Calculated properties

* Zn$_{5}$Au (No. 11): MS1 electronic density of states near the Fermi level (within about 0.4 eV) 0.254 states/eV per atom
* ordered InSb$_{0.25}$As$_{0.75}$ (No. 221): SCAN+rVV10 electronic density of states near the Fermi level (within about 0.4 eV) 0.500 states/eV per atom, mixing energy relative to InAs and InSb in the Fm-3m structure 36.69 meV/atom